- tetragonal Th2Ge2AsTe [P4/nmm], (001) face: r²SCAN (remark: on (001), next to Te and Th) barrier to splitting gaseous H2 in r2SCAN 2.11 eV, transition-state energy for splitting H2 in r2SCAN 2.11 eV
- tetragonal Mn6FeSnN2 [P4/mmm], (001) face: r²SCAN (remark: on the Mn2N side of (001), next to Mn) barrier to splitting gaseous H2 in r2SCAN 0.638 eV, transition-state energy for splitting H2 in r2SCAN 0.64 eV